Computed values

When rubidium terbium neptunium sulfide (Rb4Tb3NpS8) in R-3m is calculated with r2SCAN+rVV10, the energy of formation is -2.1 eV per atom.

When Sr6La2Al5Ta3O24 in R-3m is calculated with r2SCAN meta-GGA, the net moment is 0.0 μB per atom.

When yttrium scandium oxide (Y3ScO6) in Cmc21 is calculated with r2SCAN meta-GGA, the shear modulus is 63.9 GPa, the Young's modulus is 168 GPa, the Poisson ratio is 0.31, the density is 5.02 g/cm³, the hydrostatic bulk modulus is 147 GPa and the universal anisotropy index is 1.1.

When RbAg2TeCl8 in P-1 is calculated with r2SCAN+rVV10, the sizes of spin moments (with spin-orbit coupling, Ag) is 0.16 μB.

When SrMnZrN3 in P21/m is calculated with r2SCAN + SOC, the magnetic anisotropy constant is 0.69 MJ/m³ and the magnetic anisotropy energy is 0.40 meV per magnetic atom.

When C17H17BrClNO3 in P-1 is calculated with r2SCAN+rVV10, the field gradient Vzz (N) is -10.2 ×10²¹ V/m², the field gradient's asymmetry (N) is 0.24, the quadrupole coupling size (N) is 5.02 MHz, the highest NQR line (N) is 4.07 MHz, the field gradient Vzz (Br) is 73.8 ×10²¹ V/m² and the field gradient's asymmetry (Br) is 0.08.

We ran r2SCAN+rVV10 on KGeH in P21/m and found that its mean electron mass is 0.18 electron masses.

When Sr4GeTeI2 in P2/m is calculated with DFT (PBEsol), the lowest optical phonon at the zone centre (negative if imaginary) is 37.89 cm⁻¹.

When Sr3Pd2Sn4 in C2/m is calculated with r2SCAN meta-GGA (remark: metallic, and in good metals electrons carry most of the heat), the bulk over shear modulus is 1.76, the longitudinal sound speed is 3.74 km/s, the transverse sound speed is 2.13 km/s, the mean sound speed is 2.36 km/s, the Debye temperature is 234 K and the minimum lattice thermal conductivity is 0.49 W/(m K).

When manganese zirconium telluride (MnZrTe3) in P21/m is calculated with r2SCAN + SOC, the orbital moments (spins along [0.16 0 1], Zr) is -0.001 μB and the orbital moments (spins along b, Zr) is -0.003 μB.

We ran rVV10 on Cd3Sb2S4Te2 in R-3m and found that its bulk modulus is 46 GPa.

When the neutral point defect V_Sb in magnesium platinum antimonide (Mg4Pt15Sb) in P4/mmm (at the Sb-rich extreme) is calculated with r2SCAN meta-GGA, the defect formation energy is 1.6 eV.